PBEsol predicts that Ti4Nb3 (I4/mmm) has a volume of the unit cell of 237.0 Å³ and a number of atoms in the cell of 14.

r2SCAN predicts that CsRb2CaF5 (Immm) has a conventional cell volume of 381.4 Å³, a number of atoms in the cell of 18 and a volume per atom of 21.19 Å³.

HSE06 gives NiCuAg2 (C2/m) (remark: doubtful: the cell isn't fully relaxed) a unit cell volume (Z = 2) of 121.0 Å³.

LDA gives rock-salt CsCl (Fm-3m) a volume of the unit cell of 303.8 Å³, a number of atoms in the cell of 8 and a volume per atom of 37.97 Å³.

PBEsol gives AlNbO4 (I41md) a volume of the unit cell (Z = 4) of 247.1 Å³.

r2SCAN predicts that Cs3RbCu2P2 (Pm) has a volume of the conventional unit cell of 257.5 Å³, a number of formula units Z of 1 and a volume per atom of 32.19 Å³.

SevenNet-0 (machine-learned potential) predicts that YInN2 (C2/m) has a unit cell volume (Z = 6) of 336.0 Å³.

r2SCAN gives EuDy2S4 (Pnma) a unit cell volume (Z = 4) of 670.0 Å³.

r2SCAN predicts that Mg30ZnAlO32 (P4/mmm) has a cell volume of 600.3 Å³, a number of atoms in the cell of 64 and a volume per atom of 9.380 Å³.

rVV10 gives AlBP2 (P-6m2) a volume of the conventional unit cell (Z = 1) of 85.52 Å³ and a volume per atom of 21.38 Å³.

r2SCAN gives La2MgO2Se2 (Ibam) a volume of the unit cell (Z = 4) of 621.9 Å³.

HSE06+D3 predicts that NbSCl2 (C2) has a unit-cell volume of 381.5 Å³ and a number of formula units Z of 4.

MACE-MPA-0+D3(BJ) (machine-learned potential) gives SrMgBi4O8 (Cm) a volume of the unit cell of 483.0 Å³, a number of atoms in the cell of 28 and a volume per atom of 17.25 Å³.

OFR2 predicts that Pd3B (P6_322) has a conventional cell volume of 104.9 Å³, a number of formula units Z of 2 and a volume per atom of 13.12 Å³.

r2SCAN+rVV10 predicts that Cs2In3As (P6/mmm) has a volume of the conventional unit cell (12 atoms) of 470.8 Å³.

LDA gives SnGe3S4 (C2/m) a volume of the conventional unit cell of 318.1 Å³ and a number of atoms in the cell of 16.

PBE+D3 predicts that Si7C4Ge3 (Cm) has a conventional cell volume of 397.6 Å³ and a number of atoms in the cell of 28.

SevenNet-l3i5 (machine-learned potential) gives Co2ZrSi2 (I4/mmm) a unit cell volume (Z = 2) of 135.8 Å³ and a volume per atom of 13.58 Å³.

r2SCAN gives MgB2O4 (P21) a volume of the unit cell of 115.6 Å³ and a number of atoms in the cell of 14.

r2SCANh gives Y3Ge6N11 (P4bm) a volume of the unit cell (Z = 2) of 534.4 Å³.

rVV10 gives hcp Tm (P6_3/mmc) a unit cell volume (2 atoms) of 60.66 Å³.

MACE-MPA-0 (machine-learned potential) predicts that SrCd2P2 (P-3m1) has a unit cell volume (5 atoms) of 121.8 Å³ and a volume per atom of 24.35 Å³.

vdW-DF3-opt2 predicts that LaYO3 (P-6m2) has a volume of the conventional unit cell of 102.7 Å³, a number of formula units Z of 1 and a volume per atom of 20.54 Å³.

r2SCAN predicts that Ta3Ru (Fm-3m) has a cell volume (Z = 4) of 265.8 Å³.

r2SCAN+rVV10 predicts that Au3SbSe4 (P-1) has a cell volume (Z = 2) of 378.4 Å³.

HSE06 predicts that Zr5W2 (R-3m) has a cell volume (hexagonal axes, 21 atoms) of 436.2 Å³.

GFN1-xTB (tight binding) gives In3AlP3As (P3m1) a volume of the conventional unit cell of 202.7 Å³ and a number of formula units Z of 1.

r2SCAN gives AgF3 (P3_221) a cell volume V of 343.9 Å³, a number of atoms in the cell of 24 and a volume per atom of 14.33 Å³.

PET-OMat-S+D3(BJ) (machine-learned potential) predicts that KLi5Bi2 (P3m1) has a unit cell volume of 194.3 Å³ and a number of formula units Z of 1.

HSE06 predicts that MgCdZnTe3 (Cm) has a conventional cell volume (Z = 2) of 391.4 Å³.

PBEsol predicts that Zn4Se3O (Cm) has a unit cell volume of 310.9 Å³, a number of atoms in the cell of 16 and a volume per atom of 19.43 Å³.

rVV10 gives C2H8FN4O4P (Cc) (remark: doubtful: the cell isn't fully relaxed) a unit-cell volume (80 atoms) of 746.4 Å³ and a volume per atom of 9.330 Å³.